crystal; space group; system; functional; result
Ti2LaBaN5; P4/mmm, no. 123; on the lattice of BaLaTi2O5; WC; DOS within ~0.2 eV of EF 0.608 states/eV per atom
Hg2MgS3; Cmc2_1, no. 36; -; r2SCAN+rVV10 and r2SCAN; "dimensionless Fröhlich coupling strength for electrons 0.754; conduction-band polaron binding energy 20 meV; polaron mass for electrons 0.17 m_0; hole Fröhlich coupling constant 1.84; polaron binding energy for holes 51 meV; m* (hole polaron) 1.5 m_0"